Calculations on NiAg3Al6 (Pnnm) with r2SCAN yield an absorption of a small sphere in water (400 to 700 nm) of 10 μm²/μm³ and an absorption of a small sphere in water (700 to 1350 nm) of 3.8 μm²/μm³.
Calculations on VSnRb2I6 (Fm-3m) with HSE06 yield a sizes of the largest moments within atomic spheres (V) of 2.70 μB.
Calculations on Li2O2 (Cmce) with r2SCAN yield a density of 2.23 g/cm³. Experiment gives Li2O2 (hexagonal, P63/mmc) a density of 2.31 g/cm³ (298 K).
With r2SCAN, harmonic, we obtain for ZnIr4La2Ge3 (P-4m2) a top of the phonon spectrum by r2SCAN of 267 cm⁻¹, a lowest phonon among the waves that double the cell (negative if imaginary) by r2SCAN of 15 cm⁻¹, a ratio of the lowest phonon gap's upper edge to its lower (1 if there is no gap) by r2SCAN of 1.17, a root-mean-square displacement of Ge along one axis at 0 K by r2SCAN of 0.0391 Å, a mean frequency of Ge's vibrations by r2SCAN of 192 cm⁻¹ and a mean force constant of Ge by r2SCAN of 171 N/m.
Calculations on Ni(111) on SiC(110) (zinc blende structure) with r2SCAN+rVV10 (remark: this method failed its lab check) yield a work of separation of 3.71 J/m², a work of adhesion (at most twice the metal's surface energy) of 3.71 J/m² and a contact angle of 60 degrees. Measurements on Ni on SiC find a work of adhesion of 2.5 J/m² (1733 K, liquid metal, reactive, after 1 s contact).
With SCAN+rVV10, we obtain for a (110) slab of RaTe (Fm-3m) (12.6 Å thin film) a surface ionization energy of 3.9 eV.
Calculations on RuYCaSrO6 (Pc) (300 K) with r2SCAN yield a lattice thermal conductivity (a) of 2.7 W/(m K), a lattice thermal conductivity (b) of 2.8 W/(m K) and a lattice thermal conductivity (c) of 2.6 W/(m K).
Calculations on Zr2InSiN5 (P2/c) with r2SCAN yield a volume of 12 Å³ per atom.
Calculations on the (210) surface of GeF3 (Fm-3m) (ending in F over F and Ge2F2, from the bulk band edges) with r2SCAN yield a surface ionization energy of 8.3 eV.
With r2SCAN+rVV10, we obtain for P42/mnm RuO2(110) on P42/mnm MgF2(110) a shortest distance across of 2.02 Å and an interface dipole of -1.00 eV.
With r2SCAN+SOC, we obtain for hole carriers in Ag3SbS4 (I-42m) (remark: The undoped crystal's own electrons and holes change the coefficient by 10 μV/K or more up to 10¹⁹ per cm³ at 600 K and up to 10¹⁹ at 900 K, and the second set's often at heavier doping and lower temperature too. Those values, of which some even have their sign reversed, hang on the gap, and on giving electrons and holes the same relaxation time. r2SCAN usually makes a gap too narrow. HSE06 gives these bands a gap of 1.16 eV) a Seebeck coefficient at 600 K (doping 1e+18 per cm³) of 218 μV/K, a Seebeck coefficient at 600 K (doping 1e+19 per cm³) of 533 μV/K, a Seebeck coefficient at 600 K (doping 1e+20 per cm³) of 348 μV/K and a Seebeck coefficient at 600 K (doping 1e+21 per cm³) of 166 μV/K.
Calculations on Ga5Ag (Cmmm) with r2SCAN yield a mean Bader basin volume (Ag) of 18.7 Å³ and a mean Bader basin volume (Ga) of 17.4 Å³.